First-principles data

With DFT (r2SCAN), we obtain for VCrGa [P3m1] a mean atomic volume of 14 Å³ per atom.
With DFT (r2SCAN), we obtain for Ca2Cu4InGa3 [P-4m2] an imaginary part of the dielectric constant due to interband transitions at 3 eV of 4.8 and an imaginary part of the dielectric constant due to interband transitions at 5 eV of 5.7.
Calculations on CeAsO3 [P21/c] with r2SCAN+U yield a distance between the nearest arsenic and oxygen atoms of 1.74 Å and a distance between the nearest cerium and oxygen atoms of 2.38 Å.
Calculations on NpHf2Se6 [C2/m] with r2SCAN+rVV10 yield a m*_DOS,h of 2.2 m_0, an effective density of states in the valence band at 300 K of 8.2e+19 cm⁻³ and a spacing between the uppermost valence band and the next one of like spin of 0.09 eV.
With DFT (r2SCAN), we obtain for the (10-12) surface of LuCo3Be2 [P6/mmm] a work function φ of 3.9 eV.
Calculations on hcp yttrium with rev-vdW-DF2 yield a stiffness matrix element C33 of 85.9 GPa and a stiffness matrix element C44 of 25.0 GPa. Measurements on it find a C33 of 76.9 GPa (hexagonal, single crystal, 298 K, adiabatic) and a C44 of 23.82 GPa (hcp, single crystal, 350 K).
Calculations on KSeO3F [P-3m1] with DFT (r2SCAN) yield an enthalpy of formation of -1.4 eV atom⁻¹.
With r2SCAN+rVV10, we obtain for Rb3AgU2Se6 [C2/m] a μ0M of 0.13 T and a Fermi-level spin polarization of 100 %.
With GFN1-xTB (tight binding), we obtain for zincblende Si0.5Ge0.5 [F-43m] (uniaxial ε_[110] = +1%, ε⊥ = 0) a calculated energy gap of 0.3 eV. Measurements on Si0.5Ge0.5 (alloy, amorphous) find an optical gap of 1.45 eV (film, hydrogenated a-Si,Ge:H, about 50 at.% Ge, glow discharge, Tauc plot).
Calculations on Sr3Mn2Cu2Sb4 [P-3m1] with r2SCAN+rVV10 yield a total magnetic moment per atom of 0.0 Bohr magnetons per atom.
With DFT-PBEsol, we obtain for W2RhCu [I4/mmm] a mean atomic volume of 14 Å³ per atom.
With DFT-PBEsol, we obtain for Ag2GaAl2 [P-3m1] (on the lattice of Pd2GaAl2) a calculated energy gap of 0.0 eV.
Calculations on tetrachlorogermane [P21/c] with r2SCAN+rVV10 yield an average Bader volume of Ge of 10.6 Å3 and an average Bader volume of Cl of 32.4 Å3.
With DFT (r2SCAN), we obtain for Hf2MoZn [P4/mmm] a number of electrons in occupied 5d states per Hf atom of 3.2, a DOS-weighted average of E − EF over occupied Hf 5d states of -1.78 eV, a number of electrons in occupied 4d states per Mo atom of 5.5, a DOS-weighted average of E − EF over occupied Mo 4d states of -1.60 eV, a number of electrons in occupied 3d states per Zn atom of 9.9 and a DOS-weighted average of E − EF over occupied Zn 3d states of -7.18 eV.
Calculations on MgPd2Ga [Fm-3m] with DFT (LDA) yield a D(E) averaged from about 0.2 eV below to about 0.2 eV above EF of 0.386 states/eV per atom and an avg. Fermi velocity vF of 8.739 10⁵ m/s.
With DFT (r2SCAN), we obtain for CaBiTiO5 [P21/c] a total DOS at the Fermi energy calculated with SOC of 0.15 per eV per atom.
With DFT-PBEsol, we obtain for Mn3AuN [P-4m2] (+3% biaxial strain in the (110) plane) a total magnetic moment per atom of 0.0 Bohr magnetons per atom.
With r2SCAN with HSE06 band edges, we obtain for a Zr2Ag contact on GaAs(001) (remark: this method failed its lab check) an n-type barrier height of 0.39 eV and a p-type barrier height of 0.84 eV.
With r2SCAN+U, we obtain for vanadium(IV) oxide [Pmn21] a crystal density of 4.65 g/cm³ and an energy relative to competing phases of 8 meV per atom. Experimentally, VO2 (P21/c) has a density of 4.65 g/cm³ (specific gravity).
Calculations on CsMgInBr2Cl4 [C2] with HSE06+BSE yield an Eb^exc of the direct-exciton ground state of 1.572 eV, an optical gap (lowest bright exciton) of 3.365 eV and a RI at 589 nm (incl. excitons) of 1.857.
With hybrid DFT (HSE06), we obtain for Ti3Ni4 [I4/mmm] (using the Ti3Pd4 cell parameters) a calculated energy gap of 0.0 eV.
With DFT (r2SCAN), we obtain for LiY2AgSe4 [P2/m] a distance between the nearest yttrium and selenium atoms of 2.85 Å, a distance between the nearest lithium and selenium atoms of 2.88 Å and a distance between the nearest silver and selenium atoms of 2.89 Å.
With r2SCAN+rVV10, we obtain for BaMn2Bi2 [I4/mmm] a Mn quadrupolar coupling constant CQ (absolute value) of 11.2 MHz, a highest NQR transition frequency for Mn of 3.36 MHz, a principal EFG component Vzz at the Bi site of 3.78 ×10²¹ V/m², a η of the EFG at Bi of 0.00, a Bi quadrupolar coupling constant CQ (absolute value) of 38.6 MHz and a highest NQR transition frequency for Bi of 6.43 MHz.
With r2SCAN+rVV10, we obtain for SrAuAs [P-6m2] an enthalpy of formation of -1.0 eV atom⁻¹.
With DFT (r2SCAN), we obtain for Ba5Ru2O9Br2 [P63/mmc] (at 600 K) a median mean free path of heat-carrying phonons of 5.8 nm, a median group speed of heat-conducting phonon modes of 2.0 km s⁻¹ and a median lifetime of heat-carrying phonons of 3.2 ps.
Calculations on Hf6NbSn2 [P-62m] with DFT (r2SCAN) yield a real dielectric function ε1(633 nm) of 0.57 and a dielectric loss factor ε″ at 633 nm wavelength of 24.
Calculations on rhombohedral LaAlO3 [R-3c] (ion: O, by: vacancy, directions: 3) with HSE06 (on a learned potential's structures, which DFT didn't relax again where its forces were small, with any size correction from that potential's own relaxations, and in HSE06's lattice) (remark: here with no correction for the supercell's size) yield a V_O diffusion barrier E_mig for transport in all three directions at the HSE06 level of 0.65 eV.
With DFT (r2SCAN), we obtain for TaB3 [C2/m] an enthalpy of formation of -0.5 eV atom⁻¹.
With DFT (r2SCAN), we obtain for ScWC2 [I41/amd] a crystal density of 9.58 g/cm³, an energy relative to competing phases of 39 meV per atom, a cohesive energy of 7.24 eV atom⁻¹ and an electronic density of states at the Fermi level N(EF) of 0.23 per eV per atom.
With r2SCAN+rVV10, we obtain for SnS on CdI2 an Eb of 12.83 meV/Å², an interlayer distance of 3.618 Å and an interface dipole of 0.096 eV.
With DFT (r2SCAN), we obtain for Zr2Ni2Rh4B [I4/mmm] a B quadrupolar coupling constant CQ (absolute value) of 0.209 MHz and a highest NQR transition frequency for B of 0.104 MHz.
With r2SCAN+rVV10, we obtain for C21H19N3O4 [P1] a B/G of 2.80, a longitudinal acoustic velocity of 3.67 km s⁻¹, a S-wave velocity VS of 1.81 km s⁻¹, a Debye velocity of 2.03 km s⁻¹, a ΘD of 288 K and a minimum lattice thermal conductivity of 0.92 W/(m K).